DFT results

Calculations on substitutional P on the S site in rock-salt SrS in Fm3̄m with DD-RSH-CAM (remark: further charges may be stable) yield a (3+/+) level relative to the valence band maximum of 1.10 eV, a (3+/+) level's depth below the conduction band minimum of 3.18 eV, a (+/0) level relative to the valence band maximum of 1.12 eV, a (+/0) level's depth below the conduction band minimum of 3.15 eV, a (0/-) level relative to the valence band maximum of 2.17 eV and a (0/-) level's depth below the conduction band minimum of 2.11 eV.
Calculations on substitutional P on the S site in Nd₁₀S₁₉ in P4₂/n (8g (0.08, 0.61, 0.75)) with r²SCAN with HSE06 band edges (remark: further charges may be stable; 4f levels left out) yield a (+/-) level relative to the valence band maximum of 0.41 eV and a (+/-) level's depth below the conduction band minimum of 0.79 eV.
Calculations on the Te vacancy in Bi₃(TeO₆)(BO₃) in P6₃ with HSE06 yield a (4-/6-) level relative to the valence band maximum of 2.02 eV and a (4-/6-) level's depth below the conduction band minimum of 2.01 eV.
With r²SCAN+rVV10 with HSE06 band edges, we obtain for substitutional N on the Se site in Ba₂OSe in Pmn2₁ a (+/0) level relative to the valence band maximum of 0.60 eV, a (+/0) level's depth below the conduction band minimum of 2.30 eV, a (0/-) level relative to the valence band maximum of 1.52 eV and a (0/-) level's depth below the conduction band minimum of 1.38 eV.
With HSE06, we obtain for interstitial O in In6TeO12 in R-3 a (2+/+) level relative to the valence band maximum of 0.98 eV, a (2+/+) level's depth below the conduction band minimum of 1.89 eV, a (+/0) level relative to the valence band maximum of 1.07 eV, a (+/0) level's depth below the conduction band minimum of 1.80 eV, a (0/2-) level relative to the valence band maximum of 2.79 eV and a (0/2-) level's depth below the conduction band minimum of 0.08 eV.
Calculations on a H interstitial defect in Mg₄Te₃S in Pmn2₁ with HSE06 yield a (+/-) level relative to the valence band maximum of 1.48 eV and a (+/-) level's depth below the conduction band minimum of 1.85 eV.
Calculations on interstitial O in SrCa3O4 in Pm-3m with r²SCAN with HSE06 band edges (remark: further charges may be stable) yield a (0/2-) level relative to the valence band maximum of 2.89 eV and a (0/2-) level's depth below the conduction band minimum of 2.14 eV.
Calculations on substitutional N on the O site in RbMoO₃(IO₃) in Pna2₁ (4a site at (0.06, 0.52, 0.97)) with r²SCAN with HSE06 band edges (remark: further charges may be stable) yield a (3+/-) level relative to the valence band maximum of 1.84 eV and a (3+/-) level's depth below the conduction band minimum of 1.92 eV.
Calculations on a defect pair of the Si vacancy and an O interstitial defect in beta-Si₃N₄ with HSE06 (remark: v_Si–O_i(-1) can rearrange into a lower defect; v_Si–O_i(-2) can rearrange into a lower defect; v_Si–O_i can rearrange into a lower defect) yield a (-/2-) level relative to the valence band maximum of 2.47 eV and a (-/2-) level's depth below the conduction band minimum of 3.31 eV.
With HSE06, we obtain for the Cu self-interstitial in Cu₂SiSe₃ in Cc (remark: further charges may be stable) a (+/-) level relative to the valence band maximum of 1.25 eV and a (+/-) level's depth below the conduction band minimum of 0.14 eV.
Calculations on a defect pair of substitutional C on the O site and substitutional S on the O site in monoclinic Ga₂O₃ with HSE06 (remark: C_O–S_O(+6) may not be converged; C_O–S_O(+4) may not be converged; the host may rearrange around C_O–S_O(+4); the host may rearrange around C_O–S_O(+6)) yield a (6+/4+) level relative to the valence band maximum of 1.40 eV and a (6+/4+) level's depth below the conduction band minimum of 2.78 eV.
With r²SCAN with HSE06 band edges, we obtain for the O vacancy in Ag₂GaBO₄ in I4̄ (remark: further charges may be stable) a (2+/0) level relative to the valence band maximum of 1.31 eV and a (2+/0) level's depth below the conduction band minimum of 0.76 eV.
With HSE06, we obtain for the Cu vacancy in CuZn₂AlS₄ in I4̄2m a (0/-) level relative to the valence band maximum of 0.18 eV and a (0/-) level's depth below the conduction band minimum of 2.90 eV.
With HSE06, we obtain for a Ge-on-Se antisite in olivine-type Mg₂GeSe₄ (on the 8d position, fractional coordinates 0.17, 0.52, 0.25) a (-/2-) level relative to the valence band maximum of 2.12 eV and a (-/2-) level's depth below the conduction band minimum of 0.31 eV.
With r2SCAN, we obtain for Ga on Hf's site next to Si on Hf's site in HfZrO4 in Pc (an ordered alloy) (remark: some electrons of Ga_Hf–Si_Hf(-3) may be the host's own) a (-/3-) level relative to the valence band maximum of 4.36 eV.
With r²SCAN with HSE06 band edges, we obtain for interstitial H in Ba4Sn3O10 in I4/mmm a (+/0) level relative to the valence band maximum of 3.11 eV and a (+/0) level's depth below the conduction band minimum of 0.01 eV.
With HSE06, we obtain for a H interstitial defect in InSiP₃ in Pnma a (+/-) level relative to the valence band maximum of 0.35 eV and a (+/-) level's depth below the conduction band minimum of 0.15 eV.
With DD-RSH-CAM, we obtain for Zr on Sc's site in CaSc2O4 in Fd-3m (remark: further charges may be stable) a (+/0) level relative to the valence band maximum of 6.54 eV and a (+/0) level's depth below the conduction band minimum of 0.85 eV.
Calculations on V on La's site in amorphous La2Si2O7 (mean over sites) with r2SCAN (remark: the same calculation in HSE06 failed its lab check; a learned potential made the glass) yield a (2+/+) level relative to the valence band maximum of 1.21 eV, a (+/0) level relative to the valence band maximum of 2.15 eV and a (0/-) level relative to the valence band maximum of 3.22 eV.
With HSE06, we obtain for the Si vacancy in 9R perovskite BaSiO₃ (on the 6c site with fractional coordinates (0, 0, 0.38)) (remark: further charges may be stable) a (2+/0) level relative to the valence band maximum of 0.32 eV, a (2+/0) level's depth below the conduction band minimum of 4.99 eV and a (0/2-) level's depth below the conduction band minimum of 4.47 eV.
Calculations on substitutional Li on the Si site in 4H-SiC (2a site at (0, 0, 0)) with DD-RSH-CAM yield a (2-/3-) level relative to the valence band maximum of 2.29 eV and a (2-/3-) level's depth below the conduction band minimum of 1.07 eV.
Calculations on substitutional Sb on the Te site in CaTe₂O₅ in P2₁/c (at (0.35, 0.14, 0.49) on a 4e lattice site) with HSE06 yield a (+/-) level relative to the valence band maximum of 1.60 eV and a (+/-) level's depth below the conduction band minimum of 3.12 eV.
Calculations on substitutional Al on the Mg site in norsethite BaMg(CO₃)₂ in R3̄c with r²SCAN with HSE06 band edges (remark: further charges may be stable) yield a (+/0) level relative to the valence band maximum of 5.08 eV and a (+/0) level's depth below the conduction band minimum of 1.20 eV.
With HSE06, we obtain for N on O's site in W2O3(PO4)2 in Pnma (site 4c at 0.49 0.25 0.11) a (3+/2+) level relative to the valence band maximum of 0.82 eV, a (3+/2+) level's depth below the conduction band minimum of 3.14 eV, a (2+/+) level relative to the valence band maximum of 1.95 eV, a (2+/+) level's depth below the conduction band minimum of 2.01 eV, a (+/-) level relative to the valence band maximum of 2.19 eV and a (+/-) level's depth below the conduction band minimum of 1.77 eV.